First-principles data

- fluorite-type ScH2 (Fm-3m): phonons alone in r2SCAN, at 300 K electron λ_mfp (300 K, r2SCAN) 8.7 nm